Task: estimate the PET-OMat-S+D3(BJ) (machine-learned potential) result for tetragonal silver mercury thallium telluride (AgHg₂TlTe₄) (I-42m).
Answer: cell volume V 559.5 Å³ and number of formula units Z 2

Q: What does MACE-MPA-0 (machine-learned potential) give for monoclinic Cs₄Pd₂Te₃Se (Pm)?
A: The cell volume V is 381.4 Å³ and the number of formula units Z is 1.

Task: estimate the r2SCAN meta-GGA result for diamond-cubic Ge (Fd-3m).
Answer: cell volume V (8 atoms) 182.8 Å³ and volume per atom 22.85 Å³

Q: What does DFT-LDA give for orthorhombic La₂ScNb intermetallic (Pmm2) (remark: doubtful)?
A: The cell volume V (Z = 1) is 97.72 Å³ and the volume per atom is 24.43 Å³.